Simulation summary

r2SCAN gives ZnSnO₃ in R3̄c, no. 167 a main component Vzz of the EFG tensor at O of -8.56 ×10²¹ V/m², an EFG asymmetry (O) of 0.55, an abs(CQ) for O of 5.30 MHz and a highest pure quadrupole resonance frequency of oxygen of 1.51 MHz.

PBEsol gives NaCaLaF₆ in P3, no. 143 ((0001)-plane biaxial strain: -1%) a lowest optical phonon frequency at Γ (imaginary shown as negative) of 92.36 cm-1, an average ε∞ of 2.511, a polarization-averaged long-wavelength refractive index of 1.585 and a linear birefringence (e-ray index minus o-ray index) of 0.029.

r2SCAN gives Fe₇Zn in I4/mmm, no. 139 an unscreened intraband plasma energy of 5.01 eV, a minimum Drude plasma frequency over polarization directions of 4.88 eV, an energy of the lowest-lying plasmon of 15.82 eV, a plasmonic figure of merit −ε′/ε″ at 633 nm of 0.18, a percentage of solar radiation absorbed by an opaque slab of 37 % and a VLT (10 nm film) of 27 %.

r2SCAN predicts that PtCuAg in I4mm, no. 107 has a N(EF) including spin-orbit coupling of 0.38 per eV per atom.

r2SCAN+rVV10 with HSE06 band edges predicts that the Ac(Bi) defect in AcBi₃S₆ in P2₁/m, no. 11 (2e site at (0.81, 0.25, 0.52), most favorable growth conditions for the defect) (remark: further charges may be stable) has a formation energy E_f of the defect with charge +2 for a Fermi level at the top of the valence band of -0.12 eV and a formation energy E_f of the defect with charge 0 for a Fermi level at the top of the valence band of -0.07 eV.

r2SCAN predicts that VB₄ in Immm, no. 71 (at the lattice parameters of NbB₄) has a D(E) averaged from about 0.2 eV below to about 0.2 eV above EF of 0.373 states/eV per atom.

r2SCAN+rVV10 shifted to the HSE06 gap predicts that Ca₂CdUS₆ in R3, no. 146 has a n∞ of 2.53, a high-frequency dielectric constant of 6.42, a refractive index at 589 nm of 2.85, a birefringence in the long-wavelength limit of 0.007, a refractive-index anisotropy at 589 nm of 0.001 and a threshold energy for direct absorption of 1 per micrometer of 2.39 eV.

r2SCAN gives Ag2PdF8 in P21/c a saturation magnetic polarisation Js of 0.17 T.